Calculated properties

We ran HSE06 on LiHgPS$_4$ [I$\bar{4}$] and found that its unit-cell volume is 332.3 Å³ and its number of formula units Z is 2. When NbCu [P4/mmm] is calculated with MS2, the unit-cell volume (2 atoms) is 29.19 Å³. When NbAg$_5$Zn$_4$ [P4/mmm] is calculated with PET-OMat-S (machine-learned potential), the unit-cell volume is 164.8 Å³, the number of formula units Z is 1 and the volume per atom is 16.48 Å³. We ran LDA on AlInSi$_2$Te$_6$ [P312] and found that its unit-cell volume (10 atoms) is 284.6 Å³. We ran PBEsol on rock-salt titanium nitride [Fm$\bar{3}$m] and found that its unit-cell volume is 74.42 Å³ and its number of formula units Z is 4. We ran PET-OMAD-S (machine-learned potential) on Pb₄SSeTe₂ [No. 47] and found that its unit-cell volume (8 atoms) is 244.1 Å³. We ran PBEsol on SnTiO$_4$ [Pmmm] and found that its unit-cell volume is 135.4 Å³ and its number of atoms in the cell is 12. When AsCu3 [Pm-3m] is calculated with SevenNet-l3i5 (machine-learned potential), the unit-cell volume is 52.70 Å³ and the number of formula units Z is 1. We ran PBE+D3(BJ) on ScNbSe$_4$ [P$\bar{6}$m2] and found that its unit-cell volume is 133.5 Å³, its number of formula units Z is 1 and its volume per atom is 22.24 Å³. We ran r2SCAN on Ca$_2$AgAu$_3$Ge$_2$S$_8$ [P2] and found that its unit-cell volume (Z = 1) is 378.0 Å³. When Ca3Sc [Pbcm] is calculated with r2SCAN, the unit-cell volume is 1845 Å³, the number of formula units Z is 12 and the volume per atom is 38.44 Å³. When MgYAu$_2$Zn$_2$ [P$\bar{3}$m1] is calculated with HSE06, the unit-cell volume is 115.4 Å³ and the number of atoms in the cell is 6.